1. Ru3Ga [Fm-3m]: LAK (remark: another spin order may be lower) total magnetic moment 2.97 μB per formula unit
2. CaGa2S4 [R-3m]: r2SCAN+rVV10 magnetic moment per formula unit 0.00 μB
3. K8PdI6 [Fm-3m]: r2SCAN+rVV10 net moment 0.00 μB/formula unit
4. NaVO2 [C2/m]: r2SCAN+rVV10 total magnetic moment 0.00 μB/formula unit
5. In2Ge2Te5 [P1]: r2SCAN+rVV10 total magnetic moment per formula unit 0.00 μB
6. Hf2Ti2CrN4 [Cm]: HSE06 (remark: another spin order may be lower) magnetic moment 1.32 μB/formula unit
7. Ca2VO3 [Immm]: PBEsol magnetic moment per formula unit 0.00 μB
8. PdTeBr [C2/m]: r2SCAN+rVV10 net magnetic moment 0.00 μB/formula unit
9. HfMoP [P-62m]: r2SCAN magnetic moment 0.00 μB/formula unit
10. Ba6Sb2AsTe [P21/c]: r2SCAN+rVV10 magnetic moment 0.99 μB/formula unit
11. Fe6PtGe [P4/mmm]: revPBE (remark: another spin order may be lower) total magnetic moment per formula unit 14.68 μB
12. Zr2PdSb3 [P-4m2]: r2SCAN total spin moment per formula unit 0.00 μB
13. Ce4S3Cl [Cmmm]: r2SCAN total magnetic moment 4.68 μB per formula unit
14. Hf3Ta7C6 [Pm]: r2SCAN magnetic moment 0.00 μB/formula unit
15. MgTaNbO6 [Cm]: r2SCAN0 magnetic moment per formula unit 0.00 μB
16. Zr5Sn3C [P63/mcm]: r2SCAN total magnetic moment per formula unit 0.00 μB
17. Sc4V2O9 [P-3c1]: r2SCAN+U magnetic moment 0.00 μB per formula unit
18. Sr4(CN2)N2 [Pnma]: HSE06 total magnetic moment per formula unit 0.00 μB
19. Ru2RhPt4H [I4/mmm]: r2SCAN magnetic moment per formula unit 0.00 μB
20. Be2Ga4Sn2GeO14 [P1]: HSE06 total magnetic moment per formula unit 0.00 μB
21. Ru2CoCuAl4 [P4mm]: PBEsol total magnetic moment per formula unit 0.24 μB
22. LaCeMn2Sb2O2 [P4mm]: r2SCAN total magnetic moment 1.00 μB per formula unit
23. IrSbS3 [Pnma]: r2SCAN+rVV10 net magnetic moment 0.00 μB/formula unit
24. TiMnRh4Zn2 [P4/mmm]: r2SCAN magnetic moment 0.00 μB/formula unit